Task: estimate the r2SCAN+D3(BJ) result for C4H6N4O3S2 (space group P-1) (-0.5% biaxial strain parallel to (100)).
Answer: longest distance from H to its first shell of neighbours 1.093 Å